Calculations on Sc2Ir11AuIn2 (I4/mmm) with DFT (r2SCAN) (remark: doubtful: it includes the strain energy of another functional's geometry) yield a formation energy of -0.3 eV/atom.